Computed values

crystal & symmetry & functional & result \\
\hline
MgCd4O5 & Cm & PBEsol & volume of the unit cell 303.1 Å³; number of atoms in the cell 20 \\
Ca4Ni3V(P2O7)4 & No. 1 & r²SCAN+U & volume of the unit cell (44 atoms) 502.0 Å³ \\
Ga5AlN2P4 & P3m1 & PBEsol & volume of the unit cell 205.5 Å³; number of formula units Z 1; volume per atom 17.13 Å³ \\
YTiRuO6 & No. 149 & r2SCAN & volume of the unit cell 109.4 Å³; number of atoms in the cell 9 \\
Mg2HgCd2Au2I12 & No. 11 & r2SCAN & volume of the unit cell (38 atoms) 1458 Å³ \\
BaPd2Sb & No. 166 & BEEF-vdW & volume of the unit cell (hexagonal axes, 12 atoms) 319.0 Å³; volume per atom 26.59 Å³ \\
Pd4CuAl3 & No. 123 & PBEsol & volume of the unit cell 110.0 Å³; number of atoms in the cell 8 \\
K2LiGaP2 & Ibam & r2SCAN & volume of the unit cell 555.0 Å³; number of atoms in the cell 24; volume per atom 23.13 Å³ \\
calcium orthogermanate & No. 70 & optB86b-vdW & volume of the unit cell (56 atoms) 789.8 Å³ \\
RbPbIrH6 & No. 216 & r2SCAN & volume of the unit cell (Z = 4) 488.4 Å³ \\
Ni4Al & No. 74 & MACE-MPA-0 (machine-learned potential) & volume of the unit cell 226.8 Å³; number of formula units Z 4 \\
Sr2OSe & No. 166 & PET-MAD-S 1.6 (machine-learned potential) & volume of the unit cell (hexagonal axes) 278.5 Å³; number of formula units Z 3 \\
MgSn3Ge4Te8 & No. 160 & r²SCAN+rVV10 & volume of the unit cell (hexagonal axes, 48 atoms) 1368 Å³; volume per atom 28.50 Å³ \\
CuAsS & P-3m1 & optPBE-vdW & volume of the unit cell (Z = 2) 121.9 Å³ \\
ScZrSeS & No. 160 & r2SCAN & volume of the unit cell (hexagonal axes, 12 atoms) 227.3 Å³ \\
cubic tin monotelluride & - & vdW-DF-cx & volume of the unit cell 251.4 Å³; number of atoms in the cell 8 \\